DFT results

- Y2CoPdAl4 in Amm2: r²SCAN bulk modulus B 95 GPa
- MoSe2 on antimonene: r2SCAN+rVV10 with HSE06 band edges CBO (MoSe<sub>2</sub> relative to antimonene) -0.356 eV
- Sr2AuO3 in Immm: r²SCAN principal component of the electric field gradient at the strontium site -5.77 ×10²¹ V/m², Sr-site field-gradient asymmetry parameter 0.03, Sr quadrupolar coupling constant C<sub>Q</sub> (absolute value) 42.5 MHz, highest NQR transition frequency for Sr 7.09 MHz
- MgZnS2 in Pmc21, -3.6% uniaxial strain along [010]: GGA-PBEsol CBM effective mass 0.22 m_0
- Rb2Mg2S3 in C2/m: r2SCAN+rVV10 shifted to the HSE06 gap refractive index at 589 nm for light polarized along b 1.94, n(589 nm) at 49° from c 1.94, refractive index at 589 nm for light polarized at 15° to a 1.95
- Mn1 Na3 Pu2 Te6 in C2/m: HSE06 calculated bandgap 0.0 eV
- cubic C(110) on As<sub>2</sub>Se<sub>3</sub>(010), lattice match 2: r2SCAN+rVV10 shortest interatomic distance across the interface 2.02 Å
- Hg5 S2 Te4 Zn1 in P3m1, in the Cd<sub>5</sub>ZnS<sub>2</sub>Te<sub>4</sub> lattice: PET-OMAD-S (machine-learned potential) softest optical mode frequency at q = 0 (negative if unstable) 11.20 cm-1
- Sr2Ca2Bi2O in I4/mmm, holes: HSE06 + spin-orbit coupling largest ratio of power factor to scattering time at 300 K 4.9 ×10¹⁰ W/(m K² s), largest ratio of power factor to scattering time at 600 K 13 ×10¹⁰ W/(m K² s), largest ratio of power factor to scattering time at 900 K 20 ×10¹⁰ W/(m K² s)
- ullmannite-type PdSbS in P2<sub>1</sub>3: r²SCAN max. phonon frequency 296 cm-1, phonon band centre 165 cm-1, equivalent Debye temperature for the first phonon frequency moment 317 K, width of the widest forbidden frequency range between phonon bands 44 cm-1, zero-point vibrational energy (ZPVE) 30.7 meV atom⁻¹, gravimetric heat capacity at constant volume (298 K) 0.271 kJ/(kg K)
- Ag2 Ca1 S2 in P-3m1: r²SCAN bulk modulus B 66 GPa
- C1 Re1 V2 in P6<sub>3</sub>/mmc, (10-10) slab: r²SCAN WF 4.7 eV